Computed values

DFT (r2SCAN) run on AuCuPt in Cmcm finished: nearest-neighbour Pt–Cu distance = 2.65 Å, nearest-neighbour Cu–Au distance = 2.74 Å
DFT (r2SCAN) run on Ga on c-BN(110) finished: areal energy density of the interface = 3.41 J/m²
DFT (r2SCAN) run on C49-titanium disilicide, under uniaxial strain of +4.5% in the [001] direction, other dimensions fixed finished: average nearest-neighbour interatomic distance = 2.541 Å, shortest center-to-vertex distance in the Si coordination polyhedron = 2.419 Å, longest Si–neighbour distance in the first coordination sphere = 3.216 Å
PET-OMat-S (machine-learned potential) run on PbAg2S2Te in Imm2 finished: ΔHf = -0.09 eV atom⁻¹